[r2SCAN] cubic TiCuAuAl (space group F-43m, cubic): unscreened plasma energy of free electrons = 4.38 eV, lowest plasmon = 14.57 eV, sunlight absorbed by an opaque piece = 51 %, daylight through a 10 nm film = 39 %, mean interband ε2 from 800 to 2500 nm = 22
[r2SCAN] tetragonal PdAg4Zn15 (space group P4/mmm, tetragonal): unscreened plasma energy of free electrons = 8.33 eV, least unscreened plasma energy over polarisations = 8.06 eV, lowest plasmon = 11.53 eV, plasmonic quality −ε1/ε2 at 633 nm = 1.2, sunlight absorbed by an opaque piece = 19 %, daylight through a 10 nm film = 20 %
[r2SCAN] tetragonal CuAu6Zn (space group P4/mmm, tetragonal): unscreened plasma energy of free electrons = 7.49 eV, plasmonic quality −ε1/ε2 at 633 nm = 3.0, sunlight absorbed by an opaque piece = 22 %, daylight through a 10 nm film = 55 %, width of hyperbolic range = 0.00 eV, mean interband ε2 from 800 to 2500 nm = 26
[r2SCAN] hexagonal InNb6Te3Se5 (space group P-6, hexagonal): unscreened plasma energy of free electrons = 1.93 eV, least unscreened plasma energy over polarisations = 0.64 eV, lowest plasmon = 0.67 eV, interband onset = 0.64 eV, width of clear window above plasmon = 0.00 eV, sunlight absorbed by an opaque piece = 56 %